Formula; Space group; Functional; Crystal density [g/cm^3]; ⟨d_NN⟩ [angstrom]; a [angstrom]; c-axis lattice parameter [angstrom]; Mean Fe-site bond distance (CN = 12) [angstrom]
InPt₆Fe; P4/mmm, tetragonal; DFT (PBEsol); 18.39; 2.724; 3.924; 7.866; 2.730